{"compound": "CuGaCl4", "space_group": "P-42c", "method": "r²SCAN+rVV10", "unit-cell volume [Å³]": 282.8, "number of formula units Z": 2, "volume per atom [Å³]": 23.57}
{"compound": "pyrite-type PbO2", "method": "DFT-PBEsol", "unit cell volume (12 atoms) [Å³]": 154.1}